First-principles data

SCAN predicts that VNbCN [P3m1] has a cell volume (4 atoms) of 39.15 Å³. rev-vdW-DF2 predicts that Li4H3 [R-3m] has a unit-cell volume (hexagonal axes, Z = 3) of 200.8 Å³. r²SCAN gives Zr2Ni2As3 [C2/m] a conventional cell volume (Z = 4) of 467.6 Å³ and a volume per atom of 16.70 Å³. optB86b-vdW gives barium zinc oxysulfide [Cmcm] a volume of the conventional unit cell of 308.5 Å³, a number of atoms in the cell of 16 and a volume per atom of 19.28 Å³. PBEsol predicts that Mn4Al4Si3Ge [I4mm] has a unit cell volume of 331.8 Å³, a number of formula units Z of 2 and a volume per atom of 13.82 Å³. r²SCAN gives dicesium lithium chromicyanide [Fm-3m] a conventional cell volume of 1247 Å³ and a number of atoms in the cell of 64. PET-OMat-S (machine-learned potential) gives Lu3S4 [C2/m] a volume of the conventional unit cell of 316.7 Å³ and a number of formula units Z of 2. PBEsol gives Mg5Zr4 [I4/mmm] a unit cell volume of 399.4 Å³ and a number of formula units Z of 2. r²SCAN predicts that CrRuIrGa [F-43m] has a unit-cell volume of 215.4 Å³ and a number of formula units Z of 4. PET-OMAD-S (machine-learned potential) predicts that ordered In0.5Ga0.5As0.5P0.5 [I2_12_12_1] has a cell volume (16 atoms) of 383.6 Å³. HSE06 gives YTeS [Cm] a unit cell volume of 346.0 Å³, a number of formula units Z of 4 and a volume per atom of 28.84 Å³. r²SCAN gives SbVC2 [P63mc] a conventional cell volume (Z = 2) of 111.2 Å³. HSE06 predicts that ordered Ga0.2Al0.8As0.4Sb0.6 [I-4m2] has a cell volume (20 atoms) of 533.7 Å³. AM05 gives dilithium peroxide [P-6m2] a unit cell volume (4 atoms) of 33.52 Å³. PET-OMAD-S (machine-learned potential) gives In3Bi3Se8 [R-3m] a volume of the conventional unit cell (hexagonal axes) of 1255 Å³ and a number of atoms in the cell of 42. MACE-MPA-0 (machine-learned potential) gives Ti4MnIr [P4/mmm] a volume of the conventional unit cell of 89.38 Å³ and a number of formula units Z of 1. r²SCAN gives Fe4Os [I4/mmm] a volume of the conventional unit cell of 122.4 Å³, a number of formula units Z of 2 and a volume per atom of 12.24 Å³. PBEsol predicts that Ru5CoNi [R3m] has a volume of the unit cell (hexagonal axes, Z = 3) of 266.5 Å³. r²SCAN gives CaTiIrGa [F-43m] a volume of the unit cell (Z = 4) of 265.1 Å³. r²SCAN predicts that Ba2CdP2 [Cmc2_1] has a conventional cell volume of 615.8 Å³ and a number of atoms in the cell of 20. r²SCAN gives TiNb2Ge6 [C222] a cell volume (Z = 2) of 288.3 Å³. LDA gives Tl2SnHg2Te4 [C2/m] a unit-cell volume (Z = 2) of 553.2 Å³. r2SCAN+rVV10 gives Ba4RhAg [C2/c] a volume of the unit cell of 980.9 Å³ and a number of formula units Z of 4. r²SCAN predicts that LiAg2VO4 [I-4] has a cell volume V of 210.1 Å³ and a number of formula units Z of 2.